Simulation summary

## ScTiZnGa (F-43m)
r2SCAN results
avg. spin mag. moment per Ti (own + induced): 1.38 μB

## ZnSeO3 (zinc selenite) (Pnma), substitutional carbon impurity at the oxygen site (C_O), on the 8d position, fractional coordinates 0.19, 0.08, 0.37
HSE06 results
remark: further charges may be stable
(4+/2+) defect level above the top of the valence band: 1.60 eV
(4+/2+) defect level below the bottom of the conduction band: 3.58 eV
(2+/0) defect level above the top of the valence band: 2.25 eV
(2+/0) defect level below the bottom of the conduction band: 2.93 eV
(0/-) defect level above the top of the valence band: 2.59 eV
(0/-) defect level below the bottom of the conduction band: 2.58 eV